{"compound": "monoclinic HfO2", "space_group": "P21/c", "system": "Ca on Hf's site next to La on Hf's site", "method": "HSE06 hybrid DFT", "remark": "the host may rearrange around Ca_Hf–La_Hf(0); shallow levels aren't counted", "upper limit of the stable charge-state range [e]": 0}
{"compound": "zinc blende SiGe", "system": "H_i-Sn_Ge, compositionally ordered alloy", "method": "HSE06 hybrid DFT", "remark": "Sn_Ge–H_i(+1) can rearrange into a lower defect; shallow levels aren't counted", "upper limit of the stable charge-state range [e]": 1}
{"compound": "alpha-quartz SiO2", "space_group": "P3221", "system": "B on Si's site next to C on Si's site", "method": "HSE06 hybrid DFT", "remark": "the host may rearrange around B_Si–C_Si(+1); shallow levels aren't counted", "upper limit of the stable charge-state range [e]": 1}
{"compound": "hexagonal La2O3", "space_group": "P-3m1", "system": "point defect Y_La", "method": "HSE06 hybrid DFT", "remark": "shallow levels aren't counted", "upper limit of the stable charge-state range [e]": 1}
{"compound": "Si-I", "system": "Sn_Si-Au_Si", "method": "HSE06 hybrid DFT", "remark": "shallow levels aren't counted", "upper limit of the stable charge-state range [e]": 1, "minimum stable charge [e]": -1}
{"compound": "β-Si3N4", "system": "v_Si-C_Si", "method": "HSE06 hybrid DFT", "remark": "C_Si–v_Si(+2) can rearrange into a lower defect; the host may rearrange around C_Si–v_Si(+2); C_Si–v_Si can rearrange into a lower defect; shallow levels aren't counted", "upper limit of the stable charge-state range [e]": 2}
{"compound": "wurtzite AlN", "space_group": "P6_3mc", "system": "Y_Al-Hf_Al", "method": "HSE06 hybrid DFT", "remark": "shallow levels aren't counted", "upper limit of the stable charge-state range [e]": 1, "minimum stable charge [e]": -1}
{"compound": "α-GaN", "system": "v_N-Zn_Ga", "method": "HSE06 hybrid DFT", "remark": "shallow levels aren't counted", "upper limit of the stable charge-state range [e]": 2, "minimum stable charge [e]": 0}
{"compound": "diamond (C)", "system": "v_C-O_C", "method": "HSE06 hybrid DFT", "remark": "shallow levels aren't counted", "upper limit of the stable charge-state range [e]": 2, "minimum stable charge [e]": -2}
{"compound": "bixbyite In2O3", "system": "F_i-Sn_In", "method": "HSE06 hybrid DFT", "remark": "Sn_In–F_i(+1) is lower with its parts further apart; shallow levels aren't counted", "upper limit of the stable charge-state range [e]": 1}
{"compound": "zinc blende GaP", "system": "O_P-Mg_Ga", "method": "HSE06 hybrid DFT", "remark": "shallow levels aren't counted", "upper limit of the stable charge-state range [e]": 0, "minimum stable charge [e]": -2}
{"compound": "beta-Ga2O3", "space_group": "C2/m", "system": "Cl on O's site next to Li on Ga's site", "method": "HSE06 hybrid DFT", "remark": "the host may rearrange around Cl_O–Li_Ga(+2); shallow levels aren't counted", "upper limit of the stable charge-state range [e]": 2}
{"compound": "anatase TiO2", "space_group": "I4_1/amd", "system": "H_i-v_Ti", "method": "HSE06 hybrid DFT", "remark": "the host may rearrange around v_Ti–H_i(+1); shallow levels aren't counted", "upper limit of the stable charge-state range [e]": 1}